DFT results

Within r²SCAN+rVV10, HfTe2Se3 in Cmcm, orthorhombic is found to have a unit-cell volume of 703.4 Å³ and a number of formula units Z of 4. CaCuAuSn2 in Cm, monoclinic was studied in SevenNet-0 (machine-learned potential), where its unit-cell volume equals 235.1 Å³ and its number of formula units Z equals 2. Within r²SCAN-L, HfAgF6 in Fm-3m, cubic is found to have a unit-cell volume of 590.6 Å³ and a number of formula units Z of 4. ScCo2 in Fd-3m was studied in RPBE, where its unit-cell volume (24 atoms) equals 338.6 Å³. Within r²SCAN, DyFeB4 in Cmmm, orthorhombic is found to have a unit-cell volume of 229.0 Å³ and a number of formula units Z of 4. Within r²SCAN+D3(BJ), PdNb2S4Te2 in C2/m, monoclinic is found to have a unit-cell volume of 390.4 Å³, a number of formula units Z of 2 and a volume per atom of 21.69 Å³. Within optB88-vdW, La2NiIr in Cm, monoclinic is found to have a unit-cell volume of 214.3 Å³, a number of atoms in the cell of 8 and a volume per atom of 26.79 Å³. Within SevenNet-0 (machine-learned potential), Pb2HfTaO6 in P4/mmm is found to have a unit-cell volume (10 atoms) of 140.4 Å³.